First-principles data

GaHg3Sr in #107, under uniaxial strain of +1.5% in the [100] direction, other dimensions fixed by PBEsol -> density of states within about 0.2 eV of the Fermi level 0.429 states/eV per atom, energy relative to the unstrained cell 1.163 meV/atom, uniaxial stress, positive in tension 0.990 GPa
LaCuIn in P-62m, (10-10) surface, 12.9 Å film by AM05 -> density of states within about 0.2 eV of the Fermi level 0.793 states/eV per atom